Simulation summary

Mn2GaSb (P4/nmm)
functional: DFT-r2SCAN
enthalpy of formation: -0.05 eV/atom

V5AlC2 (Immm)
functional: DFT-r2SCAN
reflectance at 450 nm: 52 %
reflectance at 550 nm: 54 %
reflectance at 633 nm: 55 %
reflectance at 650 nm: 55 %

Ba3Te2S (P-3m1), mobile holes (h⁺)
functional: HSE06 + spin-orbit coupling
maximum power factor divided by relaxation time at 300 K: 2.9 ×10¹⁰ W/(m K² s)
maximum power factor divided by relaxation time at 600 K: 11 ×10¹⁰ W/(m K² s)
maximum power factor divided by relaxation time at 900 K: 22 ×10¹⁰ W/(m K² s)

V4Cr2Mn3(11-20) slab (P-3m1), t_film = 8.0 Å
functional: WC
workfunction: 4.48 eV

Ag2CdGaF8 (P2/m)
functional: r2SCAN + spin-orbit coupling
spin contribution to the magnetization: 0.07 T

Ca3MgO4 (Cmmm), F atom occupying an O lattice site (F_{O}), 4i site, fractional coordinates 0, 0.26, 0, growth regime where this defect forms most readily
functional: r2SCAN with HSE06 band edges
remark: further charges may be stable
formation energy with the Fermi level at midgap: -0.86 eV

Ba2Mn2Bi2O (P63/mmc), temperature: 300 K
functional: r2SCAN+rVV10
size of cubic forces relative to harmonic forces in per cent for classical thermal motion: 21
percent of heat-carrying phonon scattering due to four-phonon processes: 12
wave-like tunneling share of κ_L in percent: 3

CuScSe2 (C2/m), temperature: 300
functional: Boltzmann equation in PET-MAD, on a structure that the potential relaxed and DFT didn't
average phonon thermal conductivity at 300 K from Boltzmann transport with an ML potential: 3.22 W/m-K
lattice thermal conductivity along the most conductive direction at 300 K from the Boltzmann transport equation with a machine-learned potential: 4.13 W/m-K
min. principal κ_L (300 K, BTE, MLIP): 2.40 W/m-K
κ_L anisotropy (max/min) at 300 K from the phonon BTE with an ML potential: 1.72
isotropic average of κ_l at 300 K in the absence of isotopic disorder (MLFF-based Boltzmann transport calculation): 3.24 W/m-K
phonon ⟨Γ/ω⟩ at 300 K (MLIP, BTE): 2.90 %

Na2BaS2 (P-3m1)
functional: r2SCAN+rVV10
mean atoms-in-molecules (AIM) basin volume for Na: 10.2 Å3
mean atoms-in-molecules (AIM) basin volume for Ba: 27.7 Å3
mean atoms-in-molecules (AIM) basin volume for S: 42.5 Å3

ZrTi7O16(011) slab (P1)
functional: DFT-r2SCAN
surface formation energy: 1.08 J m-2

GaBAs2 (P3m1)
functional: DFT-PBEsol
minimum optical phonon frequency ω_min at the Γ point (imaginary modes negative): 71.64 cm^-1
mean phonon thermal conductivity κ_ph at a temperature of 300 K: 44.16 W/m-K
basal-plane (⊥ c) lattice thermal conductivity at T = 300 K: 48.32 W/m-K
κ_L along the c axis at 300 K: 35.86 W/m-K
isotopically pure lattice thermal conductivity κ_pure at 300 K, averaged over x, y and z: 45.28 W/m-K

Fr2RbAsCl6 (Fm-3m)
functional: r2SCAN+rVV10
ΔE_hull: 39 meV atom⁻¹
crystallographic density D_x: 4.02 g/cm³
heat of formation with spin-orbit effects included: -1.748 eV/atom

Co7O2(AsO6)(AsO4) (Imma)
functional: r2SCAN+U
hole effective mass along a: 9.4 mₑ
hole effective mass along [010]: 16 mₑ
hole effective mass along the c axis: 42 mₑ

Y3Pd4Zn2 (C2/m)
functional: DFT-r2SCAN
reflectance at 450 nm: 47 %
reflectance at 550 nm: 49 %
reflectance at 633 nm: 60 %
reflectance at 650 nm: 62 %

Ba2ZnS3 (Pnma), mobile holes (h⁺)
functional: r2SCAN + spin-orbit coupling
maximum power factor divided by relaxation time at 300 K: 6.2 ×10¹⁰ W/(m K² s)
maximum power factor divided by relaxation time at 600 K: 11 ×10¹⁰ W/(m K² s)
maximum power factor divided by relaxation time at 900 K: 15 ×10¹⁰ W/(m K² s)

Ni7Cu (Fm-3m)
functional: DFT-HSE06
DOS within ~0.2 eV of E_F: 0.289 states/eV per atom
degree of spin polarisation around E_F: -18.38 %
maximum local spin moment: 1.114 μB

KLiZnCl4 (P21/m)
functional: r2SCAN+rVV10
magnitude of e²qQ/h at the Li site: 0.032 MHz
frequency of the uppermost Li NQR line: 0.016 MHz
principal component of the electric field gradient at the zinc site: 3.24 ×10²¹ V/m²
EFG asymmetry parameter η at the Zn site: 0.82
magnitude of e²qQ/h at the Zn site: 9.54 MHz
frequency of the uppermost Zn NQR line: 2.60 MHz

SrCr3Si (P21/m)
functional: DFT-r2SCAN
average volume per atom: 19.7 A^3/atom

Ho6Co2Ga (Immm)
functional: DFT-r2SCAN
number of 5d electrons per holmium atom in filled states: 2.1
centroid of the occupied Ho 5d PDOS (E_F = 0): -1.60 eV
number of 3d electrons per cobalt atom in filled states: 7.9
centroid of the occupied Co 3d PDOS (E_F = 0): -1.83 eV
number of 4s electrons per gallium atom in filled states: 1.2
centroid of the occupied Ga 4s PDOS (E_F = 0): -6.22 eV

AlP(110) with a TiTe2(0001) overlayer
functional: r2SCAN+rVV10
remark: this method failed a lab check: work of separation
ideal work of separation: 0.24 J m-2

V4O5F7 (P1)
functional: r2SCAN+U
average volume per atom: 12.4 A^3/atom

Nb2IrPd (P4/mmm)
functional: DFT-r2SCAN
imaginary part of the interband dielectric function at 3 eV: 21
imaginary part of the interband dielectric function at 5 eV: 14

Cs2KInSb2 (Ibam)
functional: r2SCAN+rVV10
enthalpy of formation: -0.64 eV/atom

amorphous Si63Al32Ca5 oxide
functional: r2SCAN+rVV10
remark: a learned potential made the glass
electronic contribution to the dielectric constant: 2.30
ε_static: 5.06

Ca2ThTe4 (Cmmm)
functional: DFT-r2SCAN
mean high-frequency relative permittivity: 6.179
direction-averaged n(0): 2.486

AlCrAsO6 (P-31c)
functional: DFT-HSE06
calculated smallest direct gap: 0.82 eV

Na4TlBr5 (Immm)
functional: r2SCAN+rVV10
enthalpy of formation: -1.60 eV/atom

Si(001)/CoSi2(001) heterointerface having a half plane of Co atoms, with As atoms occupying Si sites, 1.69×10¹⁴ cm⁻²
functional: DFT-r2SCAN
remark: a nearly equal site gives another shift; the contact is strongly strained; the reference site may not be converged; an idealized interface; this method failed its lab check
solute segregation energy ΔE_seg referenced to a bulk-like site in Si: -0.71 eV
energy of segregation to the interface from within CoSi2: -0.96 eV
impurity energy in bulk CoSi2 relative to bulk silicon: 0.26 eV

Eu2(CO3)3 (C2)
functional: r2SCAN shifted to the HSE06 gap
principal refractive index at 589 nm (22° from a): 1.78
index of refraction for b-polarized light (589 nm): 1.80
589 nm refractive index for polarization 22° off the c-axis: 1.80

MnNi5Al4 (P4/mmm)
functional: DFT-r2SCAN
second-order elastic constant C11: 213 GPa
second-order elastic constant C12: 147 GPa
second-order elastic constant C13: 155 GPa
second-order elastic constant C33: 201 GPa
second-order elastic constant C44: 133 GPa
second-order elastic constant C66: 131 GPa

Sn2Pb2S2TeSe (Pm), ε_[100] = +1.2%, uniaxial
functional: rVV10
minimum optical phonon frequency ω_min at the Γ point (imaginary modes negative): 22.15 cm^-1

Tl2Se3 (C2/c), mobile holes (h⁺)
functional: r2SCAN + spin-orbit coupling
remark: The undoped crystal's own electrons and holes change the coefficient by 10 μV/K or more up to 10¹⁸ per cm³ at 600 K and up to 10¹⁹ at 900 K, and the second set's often at heavier doping and lower temperature too. Those values, of which some even have their sign reversed, hang on the gap, and on giving electrons and holes the same relaxation time. r2SCAN usually makes a gap too narrow. HSE06 gives these bands a gap of 0.97 eV
absolute Seebeck coefficient S(T = 900 K) at doping level N = 1e+18 cm⁻³: -241 μV/K
absolute Seebeck coefficient S(T = 900 K) at doping level N = 1e+19 cm⁻³: 413 μV/K
absolute Seebeck coefficient S(T = 900 K) at doping level N = 1e+20 cm⁻³: 362 μV/K
absolute Seebeck coefficient S(T = 900 K) at doping level N = 1e+21 cm⁻³: 185 μV/K